First-principles data

When Ni1 Sc1 Zr1 (Cm, No. 8) is calculated with r2SCAN, the V/N is 19 Å³/atom.
When Ca1 Cu4 S3 (Cmcm, No. 63) is calculated with r2SCAN, the distance to the convex hull is 82 meV per atom, the cohesive energy of the solid is 4.02 eV/atom and the D_calc is 4.96 g/cm3.
We ran r²SCAN with HSE06 band edges on an indium atom occupying a zinc lattice site (InZn) in F6 Pt1 Zn1 (R3̄, No. 148) (under the most favorable growth conditions for the defect) (remark: further charges may be stable) and found that its defect formation energy at mid-gap is 0.33 eV.
We ran r2SCAN on ZrRhSb (F-43m) and found that its vibrational free energy at 50 K is 30 meV per atom, its vibrational free energy at 100 K is 27 meV per atom, its vibrational free energy at 200 K is 9 meV per atom, its vibrational free energy at 298 K is -19 meV per atom, its vibrational free energy at 600 K is -151 meV per atom and its vibrational free energy at 1000 K is -384 meV per atom.
We ran r²SCAN+rVV10 on a (001)-oriented surface of Bi1 P1 Sr2 Zn1 (P2₁/m, No. 11) (terminated by Sr over Bi, from the bulk band edges) and found that its valence band maximum below the vacuum level is 2.3 eV.
When Cr4Al8Si3 (P-1) is calculated with r2SCAN, the calculated bandgap energy is 0.0 eV.
We ran r2SCAN on Al10 Cr1 Fe1 (P312, No. 149) and found that its V/N is 15 Å³/atom.
When Al3 Be2 Mn2 Rh5 Se16 (P2/m, No. 10) is calculated with r2SCAN, the bulk modulus is 85 GPa.